optPBE-vdW predicts that Ag4Cl2IBr (I-4) has a unit-cell volume (16 atoms) of 493.6 Å³.
DFT-LDA predicts that Ag2HgSiS4 (I-42m) has a unit-cell volume (Z = 2) of 336.6 Å³.
DFT (PBEsol) gives Au4CoFe (Pm) a unit-cell volume (Z = 1) of 91.70 Å³ and a volume per atom of 15.28 Å³.
r²SCAN+rVV10 gives C17H19ClN2O3 (C2) a unit-cell volume of 743.4 Å³ and a number of formula units Z of 2.
r2SCAN meta-GGA gives NdMgNiSb2 (Pmm2) a unit-cell volume of 122.7 Å³ and a number of atoms in the cell of 5.
r²SCAN+U gives La3Bi5O12 (P21) a unit-cell volume (Z = 4) of 1473 Å³.
rev-vdW-DF2 gives Fr2KLaI6 (Fm-3m) a unit-cell volume (40 atoms) of 2101 Å³ and a volume per atom of 52.52 Å³.
r²SCAN+rVV10 gives LaAgRbCl5 (C2/c) a unit-cell volume (32 atoms) of 1021 Å³.
r2SCAN meta-GGA predicts that Y2C3N6 (C2/m) has a unit-cell volume (Z = 2) of 280.5 Å³.
DFT (PBE) gives Pr2GeCl2 (P-3m1) a unit-cell volume (Z = 1) of 160.9 Å³.
SevenNet-0 (machine-learned potential) gives TiTaN (P4/nmm) a unit-cell volume of 77.94 Å³ and a number of atoms in the cell of 6.
DFT (PBEsol) gives Ir2RuTiSi5 (P3m1) a unit-cell volume of 139.3 Å³ and a number of atoms in the cell of 9.